Simulation summary

According to r²SCAN+D4, thenardite (Na2SO4) in Fddd has a unit-cell volume of 690.0 Å³, a number of formula units Z of 8 and a volume per atom of 12.32 Å³.
According to r²SCAN+U, Cr₂CuO₈Pu in Cmmm has a volume of the unit cell of 261.1 Å³ and a number of formula units Z of 2.
At the r²SCAN+rVV10 level, Cd₂Cl₆InTl in C2/c shows a cell volume of 1119 Å³ and a number of formula units Z of 4.
According to HSE06, RuAl2B2 in P4/mbm has a volume of the unit cell of 102.3 Å³ and a number of atoms in the cell of 10.